Within DFT-HSE06, Al$_{3}$PdY$_{3}$Si$_{2}$ [P$\bar{6}$2m] is found to have a conventional cell volume of 173.5 Å³ and a number of formula units Z of 1.
Within DFT-r2SCAN, Ni$_{2}$TbSb$_{2}$ [P4/nmm] is found to have a cell volume V (10 atoms) of 191.6 Å³.
AlAu$_{2}$Mg [Fm$\bar{3}$m] was studied in SCAN, where its unit cell volume equals 256.5 Å³, its number of formula units Z equals 4 and its volume per atom equals 16.03 Å³.
Within HSEsol, InAgSeS [I2$_{1}$2$_{1}$2$_{1}$] is found to have a conventional cell volume (16 atoms) of 406.4 Å³.